DFT-HSE06 predicts that tetragonal InSn₂Bi (space group I4̄2d, tetragonal) has a theoretical electronic band gap Eg with SOC included of 0.00 eV. Stillinger-Weber (force field) gives tetragonal ordered CdS₀.₂₅Se₀.₅Te₀.₂₅ (space group P4̄m2, tetragonal) a B0 of 51 GPa.